Simulation summary

TaNiPd (space group Pmmn) | PET-OMat-S (machine-learned potential) | GH: 57.48 GPa | Hill Young's modulus EH: 157.4 GPa | ν (Hill average): 0.369 | polycrystalline longitudinal sound velocity: 4.604 km s⁻¹ | transverse elastic wave velocity in the polycrystal: 2.100 km s⁻¹ | elastic Debye temperature θD: 287.7 K
Ga₃Ti₄Si₅ (space group Cm) | PET-OMat-S (machine-learned potential) | GH: 84.27 GPa | Hill Young's modulus EH: 203.1 GPa | ν (Hill average): 0.205 | polycrystalline longitudinal sound velocity: 6.759 km s⁻¹ | transverse elastic wave velocity in the polycrystal: 4.117 km s⁻¹ | elastic Debye temperature θD: 548.3 K